| compound | symmetry | functional | position of the reflectivity dip [nm] | dip reflectance [%] |
|---|---|---|---|---|
| SnAlPd4Y2 | No. 164 | r2SCAN meta-GGA | 510 | 29 |
| TiV4Mo5 | P4/mmm | r2SCAN meta-GGA | 430 | 55 |
| Al3Zn5Ba2 | No. 115 | r2SCAN meta-GGA | 420 | 53 |
| NaCl-type ThSb | - | r2SCAN+rVV10 | 690 | 23 |
| ZnNiV | No. 107 | r2SCAN meta-GGA | 610 | 51 |
| BiPd4Ba2As3 | No. 115 | r2SCAN meta-GGA | 470 | 22 |
| NiAgCa2N2 | No. 47 | r2SCAN meta-GGA | 520 | 26 |
| TaNi4Pd | F-43m | r2SCAN meta-GGA | 490 | 52 |
| Zn5Ru | No. 71 | r2SCAN meta-GGA | 570 | 41 |
| Mg4Ag5Ga2 | C2/m | r2SCAN meta-GGA | 600 | 69 |
| Ru4HfSc3 | No. 166 | r2SCAN meta-GGA | 700 | 31 |
| Pd3ZrSc2 | No. 65 | r2SCAN meta-GGA | 430 | 23 |